At the r2SCAN level, Cd₃HgS₂Te₂ (R3m) shows a unit cell volume (hexagonal axes) of 724.4 Å³, a number of formula units Z of 3 and a volume per atom of 30.18 Å³.
At the r2SCAN level, BaCuGe₃ (Fmm2) shows a unit cell volume of 423.9 Å³ and a number of atoms in the cell of 20.
At the r2SCAN level, FeCoPt2Ni4 (C222) shows a unit cell volume of 194.3 Å³ and a number of atoms in the cell of 16.
According to r2SCAN, Y₃RuRh₂ (Cmmm) has a unit cell volume (Z = 4) of 474.2 Å³ and a volume per atom of 19.76 Å³.
According to rev-vdW-DF2, ordered Hf₀.₈Ti₀.₂Se₁.₆Te₀.₄ (P3m1) has a unit cell volume (15 atoms) of 377.2 Å³.
At the r2SCAN+D3(BJ) level, Hf₄Ni₄BiSb₃ (Amm2) shows a unit cell volume (24 atoms) of 497.6 Å³.
According to PBEsol, MgBeSe₂ (P-4m2) has a unit cell volume of 84.86 Å³ and a number of atoms in the cell of 4.
According to r2SCAN+rVV10, GeTeS (P2₁/c) has a unit cell volume of 1415 Å³, a number of atoms in the cell of 48 and a volume per atom of 29.48 Å³.
At the SevenNet-0 (machine-learned potential) level, SrIn₂O₄ (P2₁/m) shows a unit cell volume (14 atoms) of 214.4 Å³.
At the HSEsol level, alpha-HfNBr shows a unit cell volume (Z = 2) of 130.6 Å³ and a volume per atom of 21.76 Å³.
According to PET-OMat-S (machine-learned potential), CsRbCa2Bi2 (P4mm) has a unit cell volume (6 atoms) of 272.0 Å³ and a volume per atom of 45.33 Å³.
At the r2SCAN level, Ru₂Ga₂Ge (I4mm) shows a unit cell volume (10 atoms) of 139.1 Å³.